Simulation summary

We ran PET-MAD-S 1.6 (machine-learned potential) on La2Cu3Ge (space group Pmm2, No. 25) and found that its energy of formation is -0.43 eV per atom.
We ran r2SCAN on Y2AgAl (space group P4/mmm, No. 123) and found that its energy of formation is -0.38 eV per atom.
When SrBi2SnO6 (space group R3, No. 146) is calculated with MACE-MPA-0 (machine-learned potential), the energy of formation is -1.83 eV per atom.
When Ga2SnGeS6 (space group Fdd2, No. 43) is calculated with optB86b-vdW, the energy of formation is -0.53 eV per atom.
We ran r2SCAN+rVV10 on LiNb2Se4 (space group P-3m1, No. 164) and found that its energy of formation is -1.15 eV per atom.
We ran r2SCAN+rVV10 on a random alloy of PtxPd1−xTe2 (x = 0.75) (space group P-3m1, No. 164) and found that its energy of formation is -0.41 eV per atom.
When Cu11Zn13 (space group Pmm2, No. 25) (spin-paired calculation) is calculated with r2SCAN, the energy of formation is -0.10 eV per atom.
When LaYAg2Sb4 (space group P4mm, No. 99) is calculated with r2SCAN+rVV10, the energy of formation is -0.79 eV per atom.